Formula & Space group & Case & Theory & Frequency of the lowest Γ-point optical mode (negative values denote imaginary frequencies) [cm^-1] & Average lattice thermal conductivity at room temperature [W/m-K] & Tr(κ$_{L}$)/3 at room temperature with zero isotopic mass variance [W/m-K] \\
\hline
B$_{3}$PAsSb & Imm2, orthorhombic & at 6 GPa & r²SCAN & 144.9 & 225.8 & 277.3 \\